DFT results

We ran r2SCAN+U on KPb2MoF8 in #10 and found that its m_e* (16° from [100]) is 0.65 mₑ, its electron mass 16° off the ab-plane normal is 0.95 mₑ and its electron effective mass along [010] is 1.8 mₑ.

We ran r²SCAN on Al4Pu4O11 in Pm and found that its electron effective mass along [010] is 6.4 mₑ, its effective electron mass at 13° to the c direction is 10 mₑ and its electron effective mass at 13° from the normal to the bc plane is 12 mₑ.

When Li2PbHgF8 in #12 is calculated with r²SCAN, the effective mass of electrons along the crystallographic a axis is 0.56 mₑ, the effective mass of electrons along the ab-plane normal is 0.92 mₑ and the electron effective mass along [010] is 1.2 mₑ.

When SrCa2N2 in #164 is calculated with r²SCAN, the conduction-band effective mass parallel to the ab plane is 0.40 mₑ and the electron effective mass along c is 0.32 mₑ.